Calculated properties

LuMgV2O6 (space group Pc, no. 7)
functional: r2SCAN+U
total magnetic moment per formula unit: 0.00 μB

cubic perovskite BaRuO3 (space group Pm-3m, no. 221)
functional: MS-B86bl
magnetic moment: 2.03 μB per formula unit

RbTaMoO6 (space group C2, no. 5)
functional: r2SCAN meta-GGA
magnetic moment: 0.00 μB/formula unit

SrFe2O3(OH)2·9H2O (space group P-1, no. 2)
functional: r2SCAN+rVV10
net magnetic moment: 0.00 μB/formula unit

NdCuGa (space group Pnma)
functional: GGA-PBE
remark: 4f moments left out
total magnetic moment per formula unit: 0.00 μB

CeOsGe3 (space group I4mm, no. 107)
functional: r2SCAN meta-GGA
magnetic moment: 0.00 μB/formula unit

CsPd6Te2 (space group P4/mmm, no. 123)
functional: r2SCAN meta-GGA
net magnetic moment: 0.00 μB/formula unit

NbW (space group Pm-3m)
functional: r2SCAN meta-GGA
magnetic moment: 0.00 μB/formula unit